Calculated properties

Q: What does SevenNet-l3i5 (machine-learned potential) give for TiNbAl4 (Amm2)?
A: The unit cell volume is 193.5 Å³ and the number of formula units Z is 2.